r²SCAN run on Tb₃Cu₂₀Sb₁₁ (terbium copper antimonide) (No. 216) finished: unit cell volume (Z = 8) = 4784 Å³
MACE-MPA-0 (machine-learned potential) run on Ta2VN3 (P-62m) finished: unit cell volume = 64.49 Å³, number of atoms in the cell = 6
r²SCAN run on intermetallic Ta₂MoW₅ (No. 115) finished: unit cell volume = 130.2 Å³, number of formula units Z = 1
r²SCAN run on LiKSeF₆ (No. 149) finished: unit cell volume (Z = 1) = 138.4 Å³